Calculated properties

Q: What does r2SCAN with HSE06 band edges give for a Li vacancy defect in hexagonal Li2O2 (space group P63/mmc, No. 194) (site 2c at 1/3 2/3 0.25, in equilibrium with the phases into which the crystal would decompose) (remark: further charges may be stable)?
A: The formation energy (EF = Eg/2) is 0.01 eV.

Q: What does r2SCAN+rVV10 with HSE06 band edges give for Sm on Cd's site in Cd2ZnSe3 (space group Imm2) (in the growth that favours it most)?
A: The formation energy (EF = Eg/2) is 0.90 eV.

Q: What does r2SCAN with HSE06 band edges give for O on F's site in K3Zn2F7 (space group I4/mmm) (site 8g at 0 0.5 0.09, in the growth that favours it most)?
A: The formation energy (EF = Eg/2) is 1.56 eV.

Q: What does r2SCAN with HSE06 band edges give for H at an interstitial site in Bi3 In4 S10 (space group P-1, No. 2) (in the growth that favours it most)?
A: The formation energy (EF = Eg/2) is 0.90 eV.

Task: estimate the r2SCAN+rVV10 with HSE06 band edges result for N substituting for Ge in Ge1 I2 La2 (space group R-3m, No. 166) (in the growth that favours it most).
Answer: formation energy (EF = Eg/2) 1.26 eV

Task: estimate the r2SCAN+rVV10 with HSE06 band edges result for F substituting for S in Bi1 In1 S2 Te1 (space group P21/m, No. 11) (site 2e at 0.9 0.25 0.57, in the growth that favours it most).
Answer: formation energy (EF = Eg/2) -0.08 eV

Task: estimate the r2SCAN with HSE06 band edges result for Y substituting for Ca in Ca1 O1 (in the growth that favours it most) (remark: further charges may be stable).
Answer: formation energy (EF = Eg/2) -1.77 eV

Q: What does r2SCAN with HSE06 band edges give for H at an interstitial site in Na3 O3 Sb1 (space group I-43m, No. 217) (in the growth that favours it most)?
A: The formation energy (EF = Eg/2) is 1.54 eV.

Task: estimate the r2SCAN with HSE06 band edges result for a P vacancy defect in P4 Zn1 (space group P41212, No. 92) (site 8b at 0.01 0.9 0.13, in the growth that favours it most) (remark: further charges may be stable).
Answer: formation energy (EF = Eg/2) 0.97 eV

Q: What does r2SCAN with HSE06 band edges give for F substituting for O in alpha-Sr3(PO4)2 (space group R-3m, No. 166) (site 6c at 0 0 0.33, in the growth that favours it most) (remark: further charges may be stable)?
A: The formation energy (EF = Eg/2) is 1.58 eV.

Q: What does r2SCAN+rVV10 with HSE06 band edges give for a Sb interstitial in Al1 In1 Sb2 (space group I-42d, No. 122) (in the growth that favours it most) (remark: further charges may be stable)?
A: The formation energy (EF = Eg/2) is 2.95 eV.

Task: estimate the r2SCAN+rVV10 with HSE06 band edges result for antisite Te on the Cd sublattice in Cd7 Te8 Zn1 (space group F-43m, No. 216) (site 4a at 0 0 0, in the growth that favours it most) (remark: further charges may be stable).
Answer: formation energy (EF = Eg/2) 1.51 eV

Task: estimate the r2SCAN+rVV10 with HSE06 band edges result for Sb vacancy in Sb2Te2S (space group R-3m) (in the growth that favours it most).
Answer: formation energy (EF = Eg/2) 0.11 eV

Q: What does r2SCAN with HSE06 band edges give for Be vacancy in BeZnGe2As4 (space group I-4) (in the growth that favours it most)?
A: The formation energy (EF = Eg/2) is 1.00 eV.

Task: estimate the r2SCAN+rVV10 with HSE06 band edges result for F substituting for Se in Ag1 La1 S1 Se2 Sr1 (space group Cmcm, No. 63) (in the growth that favours it most) (remark: further charges may be stable).
Answer: formation energy (EF = Eg/2) 1.77 eV

Q: What does r2SCAN with HSE06 band edges give for a Se vacancy defect in Ag1 Ga1 S1 Se1 (space group I212121, No. 24) (in the growth that favours it most)?
A: The formation energy (EF = Eg/2) is 1.69 eV.

Q: What does r2SCAN with HSE06 band edges give for a Mn vacancy defect in 2-MnP4 (in the growth that favours it most) (remark: further charges may be stable)?
A: The formation energy (EF = Eg/2) is 1.88 eV.

Task: estimate the r2SCAN with HSE06 band edges result for Pb on Bi's site in RbBiCr4O14 (space group P21/c) (in equilibrium with the phases into which the crystal would decompose).
Answer: formation energy (EF = Eg/2) 0.79 eV

Q: What does r2SCAN with HSE06 band edges give for Sn substituting for Bi in Bi1 O3 Y1 (space group Pnma, No. 62) (in the growth that favours it most)?
A: The formation energy (EF = Eg/2) is 1.56 eV.

Task: estimate the r2SCAN with HSE06 band edges result for a Ga vacancy defect in Ga4 Mg1 O7 (space group C2/c, No. 15) (site 8f at 0.12 0.44 0.71, in the growth that favours it most).
Answer: formation energy (EF = Eg/2) 4.85 eV

Q: What does r2SCAN with HSE06 band edges give for C on N's site in Na4CdU3N8 (space group R-3m) (site 6c at 0 0 0.23, in equilibrium with the phases into which the crystal would decompose) (remark: further charges may be stable)?
A: The formation energy (EF = Eg/2) is 5.32 eV.

Task: estimate the r2SCAN with HSE06 band edges result for Sb substituting for Te in Ba1 O6 Pd1 Te1 (space group P312, No. 149) (in equilibrium with the phases into which the crystal would decompose).
Answer: formation energy (EF = Eg/2) 1.43 eV

Task: estimate the r2SCAN with HSE06 band edges result for Si on B's site in CaB2C2 (space group I4/mcm) (in the growth that favours it most).
Answer: formation energy (EF = Eg/2) 1.26 eV

Q: What does r2SCAN with HSE06 band edges give for antisite Zn on the Sr sublattice in Cu2 O14 Sr9 Zn4 (space group C2/m, No. 12) (site 4i at 0.19 0 0.73, in the growth that favours it most)?
A: The formation energy (EF = Eg/2) is 1.19 eV.